Calculated properties

With dielectric-dependent PBE0, we obtain for amorphous Al0.5Y0.5O1.29N0.14 on Ge (remark: a learned potential made the glass; this method failed its lab check) a calculated dielectric film band gap (Eg) of 5.481 eV.
Calculations on Nb2O5 on MoSe2 monolayer with dielectric-dependent PBE0 (remark: a learned potential made the glass; this method failed its lab check) yield a calculated dielectric film band gap (Eg) of 5.268 eV.
Calculations on Si0.7In0.3O1.85 on 4H-SiC with dielectric-dependent PBE0 (remark: a learned potential made the glass) yield a calculated dielectric film band gap (Eg) of 6.377 eV.
With dielectric-dependent PBE0, we obtain for Ta0.8Zr0.2O2.4 on Ga2AsP (remark: a learned potential made the glass; this method failed its lab check) a calculated dielectric film band gap (Eg) of 5.563 eV.
Calculations on SixTi1−xO2 (x = 0.8) on 4H-SiC with dielectric-dependent PBE0 (remark: a learned potential made the glass) yield a calculated dielectric film band gap (Eg) of 7.758 eV.
Calculations on TiO2 on Si with dielectric-dependent PBE0 (remark: a learned potential made the glass; this method failed its lab check) yield a calculated dielectric film band gap (Eg) of 4.660 eV.
With dielectric-dependent PBE0, we obtain for Si0.8Ga0.2O1.38N0.35 on Ga2AsSb (remark: a learned potential made the glass; this method failed its lab check) a calculated dielectric film band gap (Eg) of 6.789 eV.
With dielectric-dependent PBE0, we obtain for Ta0.7Ho0.3O2.2 on Ge (remark: a learned potential made the glass; this method failed its lab check; 4f levels left out) a calculated dielectric film band gap (Eg) of 5.767 eV.
Calculations on amorphous Al2Hf2O7 on monolayer MoTe2 with dielectric-dependent PBE0 (remark: a learned potential made the glass; this method failed its lab check) yield a calculated dielectric film band gap (Eg) of 6.642 eV.
With dielectric-dependent PBE0, we obtain for Sn0.6Sr0.4O1.6 on 4H-SiC (remark: a learned potential made the glass) a calculated dielectric film band gap (Eg) of 4.157 eV.
Calculations on amorphous AlPO4 on GaN with dielectric-dependent PBE0 (remark: a learned potential made the glass) yield a calculated dielectric film band gap (Eg) of 9.065 eV.
Calculations on amorphous Si0.8Al0.2O0.76N0.76 on 4H-SiC with dielectric-dependent PBE0 (remark: a learned potential made the glass) yield a calculated dielectric film band gap (Eg) of 6.11 eV.
With dielectric-dependent PBE0, we obtain for amorphous B0.9Ti0.1O1.55 on monolayer MoS2 (remark: a learned potential made the glass; this method failed its lab check) a calculated dielectric film band gap (Eg) of 8.672 eV.
With dielectric-dependent PBE0, we obtain for Y0.7Mg0.3O1.35 on 4H-SiC (remark: a learned potential made the glass) a calculated dielectric film band gap (Eg) of 5.64 eV.
With dielectric-dependent PBE0, we obtain for AlSmO3 on GaN (remark: a learned potential made the glass; 4f levels left out) a calculated dielectric film band gap (Eg) of 6.228 eV.
Calculations on La0.8Dy0.2O1.5 on 4H-SiC with dielectric-dependent PBE0 (remark: a learned potential made the glass; 4f levels left out) yield a calculated dielectric film band gap (Eg) of 4.989 eV.